Calculated properties

compound, space group, case, method, remark, result
K2 Mn1 S2, Ibam, "(010) surface plane, terminated by K over S", r2SCAN+rVV10, -, empty surface states below conduction bottom 0.28 eV; tensile surface stress averaged over directions 0.4 N/m
rhodium(001)–Ti-terminated calcium titanate (010) interface, -, -, r2SCAN+rVV10, -, spacing 2.00 Å
Ca2HfZrO6, P21/c, "Al on Zr's site, in the growth that favours it most", r2SCAN with HSE06 band edges, -, formation energy with Fermi level in mid gap 0.27 eV
O8 Pb1 Pu1 V2, C2/m, -, r2SCAN, -, energy above hull 27 meV/atom; cohesive energy 5.77 eV/atom; density 5.77 g/cm³; formation energy with spin-orbit coupling -2.581 eV/atom
Br4 Co1 Rb2, Pnma, -, r2SCAN+U+rVV10, -, hole mass (along b) 2.5 m_e; hole mass (along a) 7.2 m_e; hole mass (along c) 32 m_e
Al1 Au2 Ba1 Mg1, I-4m2, -, r2SCAN, -, volume 24 Å³/atom
Ba2 Ge1 S10 Sb4, P4_2/mbc, "V_Sb defect, site multiplicity 8, Wyckoff letter h, frac. coords 0.13 0.41 0", HSE06, further charges may be stable, transition level above valence band (+1/-1) 1.04 eV; transition level below conduction band (+1/-1) 0.82 eV; transition level above valence band (-1/-3) 1.19 eV; transition level below conduction band (-1/-3) 0.67 eV
Ca2 O16 Ti7, R-3, -, r2SCAN, -, vibrational free energy (50 K) 72 meV/atom; vibrational free energy (100 K) 71 meV/atom; vibrational free energy (200 K) 65 meV/atom; vibrational free energy (298 K) 52 meV/atom; vibrational free energy (600 K) -24 meV/atom; vibrational free energy (1000 K) -180 meV/atom